Calculated properties

| Formula | Space group | Theory | Result |
|---|---|---|---|
| MoS₆Se₂W₃ | P3m1 | GFN1-xTB (tight binding) | volume of the unit cell 210.4 Å³; number of atoms in the cell 12; volume per atom 17.54 Å³ |
| Ni₃ZnAl₂ intermetallic | P4/mmm | r²SCAN | volume of the unit cell (6 atoms) 70.08 Å³; volume per atom 11.68 Å³ |
| AgPtB | P-3m1 | GGA-PBEsol | volume of the unit cell 156.5 Å³; number of formula units Z 4; volume per atom 13.04 Å³ |
| Li₂BeSi (lithium beryllium silicide) | Imm2 | OFR2 | volume of the unit cell 94.29 Å³; number of formula units Z 2 |